{"compound": "monoclinic ordered In0.5Ga1.5O3", "space_group": "Cm, #8", "system": "temperature: 300 K", "method": "DFT-r2SCAN", "median phonon group velocity (heat-carrying modes, minimum-κ direction) [km/s]": 1.6, "median phonon lifetime (heat-carrying modes, minimum-κ direction) [ps]": 5.6}
{"compound": "monoclinic RhTeCl", "space_group": "C2/m, #12", "system": "temperature: 300 K", "method": "r2SCAN+rVV10", "median velocity of phonons carrying heat along the best-conducting direction [km/s]": 1.8, "median lifetime of the phonons responsible for heat conduction along the easiest heat-flow direction [ps]": 16}
{"compound": "orthorhombic GaOCl (gallium oxide chloride)", "space_group": "Pmmn, #59", "system": "temperature: 300 K", "method": "r2SCAN+rVV10", "median velocity of phonons carrying heat along the best-conducting direction [km/s]": 3.7, "median lifetime of the phonons responsible for heat conduction along the easiest heat-flow direction [ps]": 22}
{"compound": "monoclinic CuF2", "space_group": "P21/c", "system": "at 300 K", "method": "DFT-r2SCAN", "median phonon group velocity (heat-carrying modes, minimum-κ direction) [km/s]": 1.6, "median phonon lifetime (heat-carrying modes, minimum-κ direction) [ps]": 5.1}
{"compound": "orthorhombic Sr2BN2F", "space_group": "Pnma, #62", "system": "temperature: 300 K", "method": "DFT-r2SCAN", "median velocity of phonons carrying heat along the best-conducting direction [km/s]": 1.9, "median lifetime of the phonons responsible for heat conduction along the easiest heat-flow direction [ps]": 5.3}
{"compound": "α-manganese(II) orthogermanate", "system": "temperature: 300 K", "method": "r2SCAN+U", "median phonon group velocity (heat-carrying modes, minimum-κ direction) [km/s]": 2.1, "median phonon lifetime (heat-carrying modes, minimum-κ direction) [ps]": 8.2}
{"compound": "Sr2(CN2)F2", "space_group": "P-3m1", "system": "at 300 K", "method": "DFT-r2SCAN", "median phonon group velocity (heat-carrying modes) [km/s]": 2.7}
{"compound": "natroxalate (sodium ethanedioate)", "system": "temperature: 300 K", "method": "DFT-r2SCAN", "median phonon group velocity (heat-carrying modes) [km/s]": 2.8, "median relaxation time of heat-carrying phonons [ps]": 2.8}
{"compound": "monoclinic Ni3(PO4)2·8H2O", "space_group": "C2/m, #12", "system": "temperature: 300 K", "method": "r2SCAN+U+rVV10", "median velocity of phonons carrying heat along the best-conducting direction [km/s]": 2.9}
{"compound": "monoclinic InSbS4", "space_group": "P2/m, #10", "system": "temperature: 300 K", "method": "r2SCAN+rVV10", "median phonon group velocity (heat-carrying modes, minimum-κ direction) [km/s]": 1.5, "median phonon lifetime (heat-carrying modes, minimum-κ direction) [ps]": 64}
{"compound": "YNb3S6", "space_group": "P63/mcm", "system": "at 300 K", "method": "DFT-r2SCAN", "median velocity of phonons carrying heat along the best-conducting direction [km/s]": 2.5, "median lifetime of the phonons responsible for heat conduction along the easiest heat-flow direction [ps]": 18}
{"compound": "tetragonal Y2Ti2O5Se2", "space_group": "I4/mmm, #139", "system": "temperature: 600 K", "method": "DFT-r2SCAN", "median velocity of phonons carrying heat along the best-conducting direction [km/s]": 2.4, "median lifetime of the phonons responsible for heat conduction along the easiest heat-flow direction [ps]": 1.7}
{"compound": "MnB2O4", "space_group": "C2/c", "system": "at 600 K", "method": "r2SCAN+U", "median phonon group velocity (heat-carrying modes, minimum-κ direction) [km/s]": 2.5, "median phonon lifetime (heat-carrying modes, minimum-κ direction) [ps]": 2.5}
{"compound": "azurite Cu3(CO3)2(OH)2", "system": "temperature: 300 K", "method": "DFT-r2SCAN", "median phonon group velocity (heat-carrying modes) [km/s]": 2.3}
{"compound": "Ba2VO(PO4)2", "space_group": "C2/c", "system": "at 300 K", "method": "r2SCAN+U", "median phonon group velocity (heat-carrying modes, minimum-κ direction) [km/s]": 1.7, "median phonon lifetime (heat-carrying modes, minimum-κ direction) [ps]": 3.9}
{"compound": "KAlTe2", "space_group": "I4/mcm", "system": "at 600 K", "method": "r2SCAN+rVV10", "median phonon group velocity (heat-carrying modes, minimum-κ direction) [km/s]": 1.2, "median phonon lifetime (heat-carrying modes, minimum-κ direction) [ps]": 5.8}
{"compound": "trigonal TlPt2S3", "space_group": "P-3m1, #164", "system": "temperature: 600 K", "method": "DFT-r2SCAN", "median phonon group velocity (heat-carrying modes, minimum-κ direction) [km/s]": 0.73, "median phonon lifetime (heat-carrying modes, minimum-κ direction) [ps]": 10}
{"compound": "trigonal LaMgCuP2", "space_group": "P3m1, #156", "system": "temperature: 300 K", "method": "DFT-r2SCAN", "median phonon group velocity (heat-carrying modes, minimum-κ direction) [km/s]": 1.8, "median phonon lifetime (heat-carrying modes, minimum-κ direction) [ps]": 6.3}
{"compound": "orthorhombic Ca2ZrO4", "space_group": "Pbam, #55", "system": "temperature: 300 K", "method": "DFT-r2SCAN", "median phonon group velocity (heat-carrying modes, minimum-κ direction) [km/s]": 2.8, "median phonon lifetime (heat-carrying modes, minimum-κ direction) [ps]": 9.9}
{"compound": "triclinic MgTiO3 (magnesium titanium trioxide)", "space_group": "P-1, #2", "system": "temperature: 300 K", "method": "DFT-r2SCAN", "median velocity of phonons carrying heat along the best-conducting direction [km/s]": 3.5, "median lifetime of the phonons responsible for heat conduction along the easiest heat-flow direction [ps]": 12}
{"compound": "ZnPdTeO6", "space_group": "P-31c", "system": "at 300 K", "method": "DFT-r2SCAN", "median phonon group velocity (heat-carrying modes, minimum-κ direction) [km/s]": 2.0, "median phonon lifetime (heat-carrying modes, minimum-κ direction) [ps]": 12}
{"compound": "monoclinic BaPd(PO4)2", "space_group": "C2/m, #12", "system": "temperature: 300 K", "method": "DFT-r2SCAN", "median phonon group velocity (heat-carrying modes) [km/s]": 2.7}
{"compound": "trigonal LiBaPO4 (lithium barium orthophosphate)", "space_group": "P31c, #159", "system": "temperature: 300 K", "method": "DFT-r2SCAN", "median phonon group velocity (heat-carrying modes) [km/s]": 2.2}
{"compound": "hexagonal VW3Se8", "space_group": "P-6m2, #187", "system": "temperature: 600 K", "method": "r2SCAN+rVV10", "median phonon group velocity (heat-carrying modes, minimum-κ direction) [km/s]": 1.3, "median phonon lifetime (heat-carrying modes, minimum-κ direction) [ps]": 73}
{"compound": "orthorhombic YAlSe3", "space_group": "Cmc2_1, #36", "system": "temperature: 300 K", "method": "r2SCAN+rVV10", "median phonon group velocity (heat-carrying modes, minimum-κ direction) [km/s]": 1.0, "median phonon lifetime (heat-carrying modes, minimum-κ direction) [ps]": 58}
{"compound": "rhombohedral NiCo3O8", "space_group": "R-3m, #166", "system": "temperature: 600 K", "method": "r2SCAN+U+rVV10", "median phonon group velocity (heat-carrying modes, minimum-κ direction) [km/s]": 1.6, "median phonon lifetime (heat-carrying modes, minimum-κ direction) [ps]": 17}
{"compound": "trigonal CaPdSeO6", "space_group": "P312, #149", "system": "temperature: 600 K", "method": "DFT-r2SCAN", "median phonon group velocity (heat-carrying modes, minimum-κ direction) [km/s]": 1.9, "median phonon lifetime (heat-carrying modes, minimum-κ direction) [ps]": 6.5}
{"compound": "Cu3Mo2O9", "space_group": "P-1", "system": "at 300 K", "method": "DFT-r2SCAN", "median velocity of phonons carrying heat along the best-conducting direction [km/s]": 1.5}
{"compound": "orthorhombic KCuO2 (potassium cuprate(III))", "space_group": "Cmcm, #63", "system": "temperature: 300 K", "method": "DFT-r2SCAN", "median velocity of phonons carrying heat along the best-conducting direction [km/s]": 3.9, "median lifetime of the phonons responsible for heat conduction along the easiest heat-flow direction [ps]": 1.5}
{"compound": "orthorhombic MnVO4", "space_group": "Imma, #74", "system": "temperature: 600 K", "method": "r2SCAN+U", "median phonon group velocity (heat-carrying modes, minimum-κ direction) [km/s]": 2.6, "median phonon lifetime (heat-carrying modes, minimum-κ direction) [ps]": 3.5}
{"compound": "triclinic Ba3Si2B6O16", "space_group": "P-1, #2", "system": "temperature: 600 K", "method": "DFT-r2SCAN", "median velocity of phonons carrying heat along the best-conducting direction [km/s]": 2.0, "median lifetime of the phonons responsible for heat conduction along the easiest heat-flow direction [ps]": 2.4}
{"compound": "triclinic BaCoNb2O8", "space_group": "P-1, #2", "system": "temperature: 300 K", "method": "r2SCAN+U", "median velocity of phonons carrying heat along the best-conducting direction [km/s]": 1.7, "median lifetime of the phonons responsible for heat conduction along the easiest heat-flow direction [ps]": 1.6}